triclinic Si20S39 (space group P1, triclinic) by r2SCAN+rVV10 => cell volume 1283 Å³, number of atoms in the cell 59, volume per atom 21.75 Å³
orthorhombic LaF3 (space group Pnma, orthorhombic) by PET-OMat-S (machine-learned potential) => cell volume (16 atoms) 234.0 Å³
hexagonal CuRhH2 (space group P-6m2, hexagonal) by r2SCAN => cell volume (4 atoms) 30.80 Å³
orthorhombic PbCuAsO5H (space group Pnma, orthorhombic) by r2SCAN => cell volume (36 atoms) 431.6 Å³
CoSn2 (space group I4/mcm) by SevenNet-0 (machine-learned potential) => cell volume 223.0 Å³, number of formula units Z 4
trigonal V3S5Se (space group P3m1, trigonal) by rev-vdW-DF2 => cell volume 155.7 Å³, number of atoms in the cell 9
WAsI (space group P-6m2) by LDA => cell volume 124.1 Å³, number of atoms in the cell 6
monoclinic ordered Hf0.5Zr0.25Ti0.25N (space group P2/m, monoclinic) by r2SCAN => cell volume 90.16 Å³, number of atoms in the cell 8
trigonal Sb3AlN3P (space group P3m1, trigonal) by MACE-MPA-0 (machine-learned potential) => cell volume (Z = 1) 173.5 Å³
Mg2AlSn (space group I4/mmm) by PET-MAD-S 1.6 (machine-learned potential) => cell volume 165.8 Å³, number of formula units Z 2
CaCuOSe (space group P4/nmm) by MS-B86bl => cell volume 164.1 Å³, number of formula units Z 2
monoclinic Sc2S3 (space group C2/c, monoclinic) by PBEsol => cell volume (20 atoms) 409.3 Å³